Simulation summary

At the r2SCAN meta-GGA level, GaTiTaO6 (space group P42nm) shows a B/G of 2.04, a longitudinal speed of sound of 7.57 km s⁻¹, a transverse speed of sound of 4.12 km s⁻¹, a mean sound velocity vm of 4.59 km s⁻¹, a Debye temperature of 621 K and a κL,min of 1.8 W/(m·K).
According to a fit to the RPA's screening (on r²SCAN's bands), Pb5ZrTi4O15 (space group Cmm2) has a screening wave vector of 1.37 Å⁻¹.
At the r2SCAN meta-GGA level, the (105) facet of ThCr2Si2-type SmNi2As2 (spin-paired calculation) shows an E_vac − EF of 3.5 eV.
According to r2SCAN meta-GGA, the (11-21) facet of C40 TaSi2 has an E_surf of 2.1 J m⁻².
According to r²SCAN with HSE06 band edges, Zr on Y's site in Y(BH4)3 (space group Fm-3c) (in equilibrium with the phases into which the crystal would decompose) (remark: further charges may be stable) has a formation energy at the VBM for charge state +1 of -0.88 eV, a formation energy at the VBM for charge state 0 of 3.29 eV, a formation energy at the VBM for charge state -1 of 8.99 eV and a formation energy at the VBM for charge state -2 of 15.85 eV.
According to r2SCAN meta-GGA, Rh2NbSi (space group P4/mmm) has an Im ε_inter at ħω = 0.5 eV of 19, an Im ε_inter at ħω = 0.75 eV of 20, an Im ε_inter at ħω = 1 eV of 22, an Im ε_inter at ħω = 1.25 eV of 26, an Im ε_inter at ħω = 1.5 eV of 30 and an Im ε_inter at ħω = 2 eV of 22.
At the r²SCAN+rVV10 level, Mo(110) on Nb-ended NbB2(0001) (aluminium diboride structure) shows an interlayer distance at the interface of 2.40 Å.
According to PBE+D3, TmFeO3 (space group Pnma) (remark: of the electrons alone, at long wavelengths) has a refr. index of 3.60 and a double refraction of 0.273.
At the r2SCAN meta-GGA level, crystalline W3Al in contact with a-ZrO2, with 4.5 interfacial O atoms per nm² (remark: a learned potential made the glass; this method failed its lab check) shows a metal gate effective work function of 3.985 eV.
According to HSE06 hybrid DFT, Ag2TeO3 (space group P2_1/c) has a calculated band gap Eg of 3.1 eV.
According to HSE06 hybrid DFT, Al at the Zn position in CuZn2InSe4 (space group I-42m) has a (+/0) defect level above the top of the valence band of 1.42 eV and a (+/0) defect level below the bottom of the conduction band of 0.01 eV.
According to r2SCAN meta-GGA, V6CoGa (space group Pm-3) has a Fermi-level density of states of 1.19 per eV per atom.
At the r²SCAN+rVV10 level, Sc2Te3 (space group P2_1/m) (absolute temperature 300 K) shows a median speed of heat-carrying phonons along the highest-κ direction of 1.4 km s⁻¹ and a median heat-carrier lifetime in the most thermally conductive direction of 18 ps.
At the a photodiode's simulation (drift-diffusion, with HSE06's gap and AMSET on r²SCAN's bands) level, cubic spinel Zn2GeO4 (space group Fd-3m) (wavelength: 266, thickness: 1200, diameter: 40, bias: 3, gap: HSE06, bands: semilocal) shows a photodetector bandwidth of 17.14 GHz, a QE (λ = 266 nm) of 100 %, a product of 3 dB bandwidth and QE of 17.14 GHz and a saturation current density J_sat of 2444.6 A/cm².
At the r2SCAN meta-GGA level, L12 PdCu3 shows a Pd–Cu nearest-neighbor distance of 2.60 Å.
According to HSE06 hybrid DFT, TaRh2Al (space group P4/mmm) has a calculated band gap Eg of 0.0 eV.
According to r²SCAN with HSE06's shift, amorphous Zn72Sn28 oxide (remark: a learned potential made the glass) has a refractive index at 633 nm of 2.066.
According to r2SCAN meta-GGA, Li2AgAuP4 (space group P1) (superlattice with 1/1 periodicity) has an electron effective mass of 0.43 m_0.
At the GGA-PBEsol level, the (100) facet of Ta3VC4 (space group Pm-3m) shows an E_surf of 1.7 J m⁻².
At the r²SCAN+rVV10 level, Y6GeSb3Se2 (space group C2/m) shows an average net Bader charge per Y atom of 1.74 e, an average net Bader charge per Ge atom of -2.12 e, an average net Bader charge per Sb atom of -1.77 e and an average net Bader charge per Se atom of -1.52 e.
At the r²SCAN with HSE06 band edges level, Nb on In's site in InNbO4 (space group P2/c) shows a zero-phonon energy for hole capture at a centre of charge +1 of 3.68 eV, a relaxation energy for hole capture in charge state +1 of 0.62 eV, an average phonon energy for hole capture in charge state +1 of 82 meV and a luminescence peak if a centre of charge +1 captures a hole radiatively of 3.06 eV.
According to r²SCAN+rVV10, K6Au2ICl3 (space group C2/m) has an average net Bader charge per K atom of 0.83 e, an average net Bader charge per Au atom of -0.80 e, an average net Bader charge per I atom of -0.79 e and an average net Bader charge per Cl atom of -0.86 e.
According to r²SCAN+rVV10 with HSE06 band edges, W at the Cd position in CdTe (defect formation energy minimized over growth conditions) has a formation energy at the VBM for charge state +4 of 2.68 eV, a formation energy at the VBM for charge state +3 of 2.17 eV, a formation energy at the VBM for charge state +2 of 1.80 eV, a formation energy at the VBM for charge state +1 of 2.56 eV, a formation energy at the VBM for charge state 0 of 4.01 eV and a formation energy at the VBM for charge state -1 of 5.97 eV.
At the HSE06 + spin-orbit coupling level, hole transport in anatase HfO2 shows a thermopower S with 1e+18 carriers/cm³ at 900 K of 874 μV K⁻¹, a thermopower S with 1e+19 carriers/cm³ at 900 K of 675 μV K⁻¹, a thermopower S with 1e+20 carriers/cm³ at 900 K of 477 μV K⁻¹ and a thermopower S with 1e+21 carriers/cm³ at 900 K of 282 μV K⁻¹.
According to SevenNet-l3i5 (machine-learned potential), NiHf (space group P2_1/m) (remark: doubtful) has a lowest ω_opt(Γ) (< 0 if imaginary) of 72.92 cm-1.
At the r²SCAN+rVV10 level, NaTa3N4 (space group P6_3/mmc) shows a D_calc of 11.60 g/cm³, a cohesive energy of 6.79 eV per atom and a density of states at the Fermi level of 0.534 per eV per atom.
According to HSE06 + spin-orbit coupling, hole transport in BaSi2O5 (space group Pnma) (remark: The holes are so heavy that they may hop rather than move in bands, which the calculation assumes) has a thermopower S with 1e+18 carriers/cm³ at 300 K of 744 μV K⁻¹, a thermopower S with 1e+19 carriers/cm³ at 300 K of 546 μV K⁻¹, a thermopower S with 1e+20 carriers/cm³ at 300 K of 349 μV K⁻¹ and a thermopower S with 1e+21 carriers/cm³ at 300 K of 162 μV K⁻¹.
At the r²SCAN+U level, Co3Mn2Cr3O16 (space group Cm) shows an energy separation between the spin-up and spin-down valence band maxima of 0.62 eV and a spin splitting between the conduction band edges of 0.45 eV.
At the r²SCAN, quasi-harmonic to first order level, CaZn2O3 (space group Cmc21) shows an axial thermal expansivity (1/c)(dc/dT) at 300 K from the r2SCAN meta-GGA of 15.4 ppm/°C.
At the r²SCAN+rVV10 level, KPbBr3 (space group R3c) shows an effective mass of holes in the a–b plane of 0.46 m_0 and a c-axis hole mass mh,c of 0.52 m_0.
According to HSE06 hybrid DFT, RbZr2N3 (space group P-3m1) has a calculated band gap Eg of 2.5 eV.
At the r2SCAN meta-GGA level, Sc2Zn6Sn3 (space group P-62m) shows a Re(ε) at 633 nm of -4.5 and an Im(ε) at 633 nm of 42.